Simulation summary

r²SCAN+rVV10 predicts that AuAlS2 in Ibam, No. 72 has a ∂E_g/∂p of -184 meV/GPa, a computed V(dE_g/dV) of 5.07 eV, a computed direct band gap deformation potential ∂E_g,dir/∂ln V of 2.64 eV and a bulk modulus B of 27.6 GPa.
DFT (r2SCAN) gives ScMn6As4 in P-6m2, No. 187 an As 4p PDOS per atom integrated over occupied states of 4.2 and an occupied As 4p band center relative to the Fermi level of -4.23 eV.
r²SCAN+rVV10 with HSE06 band edges gives I-42d ZnSiAs2(100) on Fd-3m MgIn2S4(100) a barrier height for holes going from ZnSiAs2 to MgIn2S4 of 1.74 eV and a barrier height for electrons going from MgIn2S4 to ZnSiAs2 of 0.702 eV.
r²SCAN+U gives Ba2CoSbO6 in I4/mmm, No. 139 a mean atoms-in-molecules (AIM) charge on Ba of 1.59 e, a mean atoms-in-molecules (AIM) charge on Co of 1.76 e and a mean atoms-in-molecules (AIM) charge on Sb of 3.00 e.
DFT (r2SCAN) gives Cs4YF7 in C2/m, No. 12 a volume of 26 Å³ per atom.
DFT (PBEsol) gives CdN6 in C2, No. 5 (-1.2% strain applied along the [100] axis) (remark: without LO-TO splitting) a highest-frequency Γ mode without LO–TO splitting of 2173 1/cm.
r²SCAN+rVV10 gives Sr2CaPt in Cmcm, No. 63 (remark: metallic, and in good metals electrons carry most of the heat) a bulk/shear modulus ratio of 1.81, a longitudinal sound velocity v_L of 2.94 km s⁻¹, a v_t of 1.66 km s⁻¹, a mean acoustic wave velocity of 1.84 km s⁻¹, a Debye temperature θ_D of 168 K and a κ_L,min of 0.32 W/(m K).
DFT (r2SCAN) gives BaCaTi2O6 in Amm2, No. 38 an average phonon frequency of the Ba atoms of 120 1/cm, an average phonon frequency of the Ca atoms of 183 1/cm, an average phonon frequency of the Ti atoms of 335 1/cm and an average phonon frequency of the O atoms of 401 1/cm.
PET-MAD-S 1.6 (machine-learned potential) predicts that TaNbCuAl3 in R3m (-1% uniaxial strain along [1-100]) has a min. optical phonon freq. at Γ (imag. as negative) of 118.2 1/cm.
DFT (r2SCAN) gives Ca2SF2 in P-3m1 a K_0 of 73 GPa.
r²SCAN+rVV10 predicts that amorphous Zr17.8La9.1Ti4.2Si3.8O65.2 (remark: a learned potential made the glass) has a mean Born effective charge of lanthanum of 4.26 e, a mean Born effective charge of oxygen of -2.46 e, a mean Born effective charge of silicon of 3.47 e, a mean Born effective charge of titanium of 4.39 e and a mean Born effective charge of zirconium of 4.99 e.
r²SCAN+rVV10 predicts that BiSiTe3 in P-31m, No. 162 has a density of states effective mass for electrons of 0.43 m0, an effective conduction band density of states (300 K) of 7e+18 cm^-3, a gap to the next-higher conduction band of 0.56 eV, an effective hole mass of 0.63 m0, a m*_DOS,h of 0.97 m0 and a N_v at 300 K of 2.4e+19 cm^-3.